Calculated properties

Within DFT (r2SCAN), Na2In2OSe3 in C2 (on the lattice of Na2Ga2OSe3) is found to have a lowest Γ-point phonon frequency excluding acoustic modes (imaginary reported as negative) of 60.18 1/cm, a relative permittivity εr (electronic contribution, averaged over directions) of 5.065 and a mean long-wavelength refractive index of 2.251.